[DFT (PBEsol)] palladium (Pd): conventional cell volume (4 atoms) = 58.09 Å³
[r2SCAN meta-GGA] monoclinic Nb2Ti (C2/m): conventional cell volume (12 atoms) = 212.4 Å³, volume per atom = 17.70 Å³
[MACE-MPA-0 (machine-learned potential)] tetragonal ScBa2O3Cl (P4/nmm): unit cell volume (14 atoms) = 274.3 Å³
[r2SCAN+rVV10] orthorhombic Cu5Se3 (P21212): cell volume = 529.6 Å³, number of formula units Z = 4
[GFN1-xTB (tight binding)] hexagonal Ge3C (P63mc): unit cell volume (Z = 2) = 148.6 Å³, volume per atom = 18.57 Å³
[DFT (PBEsol)] BaSnTi2O6 (Amm2): unit cell volume (Z = 2) = 251.9 Å³, volume per atom = 12.59 Å³
[SevenNet-0 (machine-learned potential)] cubic InAu4Sb (F-43m): unit cell volume (24 atoms) = 511.9 Å³
[MACE-MPA-0+D3(BJ) (machine-learned potential)] tetragonal Au2Cs3I (P4/mmm): cell volume (6 atoms) = 242.9 Å³
[GAM] rhombohedral H4SnNCl3 (R3): unit cell volume (hexagonal axes) = 560.8 Å³, number of atoms in the cell = 27, volume per atom = 20.77 Å³
[MACE-MPA-0 (machine-learned potential)] orthorhombic AlCo5Ni6 (Immm): unit cell volume = 266.5 Å³, number of formula units Z = 2
[r2SCAN+D3(BJ)] 1T-VTe2 (P-3m1): unit cell volume (Z = 1) = 76.87 Å³
[r2SCAN+rVV10] hexagonal niobium phosphide (NbP) (P-6m2): unit cell volume (Z = 1) = 31.84 Å³
[r2SCAN meta-GGA] tetragonal Ga4V2Zr (I4/mmm): unit-cell volume (14 atoms) = 213.4 Å³
[SevenNet-l3i5 (machine-learned potential)] tetragonal AlRuLa2O6 (P4/mmm): unit cell volume = 119.6 Å³, number of formula units Z = 1, volume per atom = 11.96 Å³
[r2SCAN meta-GGA] orthorhombic Sc5Sb4S (Immm): conventional cell volume (Z = 2) = 480.0 Å³, volume per atom = 24.00 Å³
[r2SCAN0] trigonal Mg4Bi2O9 (P-3c1): unit cell volume = 335.1 Å³, number of atoms in the cell = 30
[rVV10] orthorhombic Mn2CrMgB4 (Pmmm): cell volume V = 73.06 Å³, number of atoms in the cell = 8
[r2SCAN meta-GGA] Ca2Ag2Bi2Se3S3 (Pm): conventional cell volume = 311.5 Å³, number of atoms in the cell = 12
[r2SCAN meta-GGA] tetragonal Tm4CeN5 (I4/m): unit cell volume (Z = 2) = 283.2 Å³
[HSE06 hybrid DFT] Al8TiGe7O28 (P1): volume of the conventional unit cell (44 atoms) = 512.2 Å³
[r2SCAN meta-GGA] orthorhombic Ga2FeMg (Pnma): cell volume (Z = 4) = 253.0 Å³, volume per atom = 15.81 Å³
[HSE06 hybrid DFT] orthorhombic CuSi2N3 (Imm2): unit cell volume (Z = 2) = 116.9 Å³, volume per atom = 9.740 Å³
[SevenNet-0 (machine-learned potential)] tetragonal Pb2Ga2KCs (P4mm): cell volume = 219.3 Å³, number of atoms in the cell = 6
[r2SCAN meta-GGA] orthorhombic Hg2SnCdS4 (Pmmm): cell volume V = 172.8 Å³, number of formula units Z = 1, volume per atom = 21.60 Å³